First-principles data

Formula & Symmetry & Method & Net magnetic moment [μB per atom] \\
\hline
LaCuF6 & R-3m & r²SCAN & 0.0 \\